First-principles data

PBE+D3(BJ) gives HfZr₂TiTe₈ (space group P2/m, no. 10) a mixing energy relative to Hf₃TiTe₈ and Zr₃TiTe₈ in the P2/m structure of 0.757 meV atom⁻¹.